DFT-HSE06 gives Ir5GaAl4 (P4/mmm) a c33 of 406.1 GPa, a c44 of 132.1 GPa, a Poisson's ratio from the Hill-averaged bulk and shear moduli of 0.290, a vL (polycrystal) of 5.473 km/s, a transverse elastic wave velocity in the polycrystal of 2.977 km/s and a Debye temperature from elastic constants of 416.3 K. DFT-r2SCAN gives H5 K3 Zn1(110) surface (#140) (terminated by a half layer of K2H2 over K, from the bulk band edges) a surface ionization energy of 4.34 eV.